First-principles data

Calculations on Mo4WC5 (Amm2) with PBEsol yield a cell volume V of 203.7 Å³, a number of formula units Z of 2 and a volume per atom of 10.18 Å³.
Calculations on ZnSc2ZrN4 (I-4) with PBEsol0 yield a cell volume V of 220.3 Å³, a number of formula units Z of 2 and a volume per atom of 13.77 Å³.